DFT results

## Ga2 Nb1 V2 (space group P4/mbm, #127)
optB88-vdW results
computed bandgap energy: 0.00 eV

## F4 H6 O1 (space group P-1, #2)
HSE results
computed bandgap energy: 9.81 eV

## Ga4 Sb2 Se1 Sn1 (space group I-42m, #121)
HSE results
computed bandgap energy: 0.57 eV

## Bi3 O16 Sb1 V4 (space group P2, #3), (100)-plane biaxial strain: +1.6%
r²SCAN results
computed bandgap energy: 2.19 eV

## Mo1 O12 Se3 Y2 (space group P-1, #2)
r2SCAN+rVV10 results
computed bandgap energy: 3.20 eV

## Li2 Na4 O10 S2 (space group I4/mmm, #139)
r²SCAN results
computed bandgap energy: 4.00 eV

## Ag2 Ca2 Mn1 Ni7 (space group Pm, #6)
optB86b-vdW results
computed bandgap energy: 0.00 eV

## Ba6 O18 Sc2 Te3 (space group Immm, #71)
HSE results
computed bandgap energy: 4.95 eV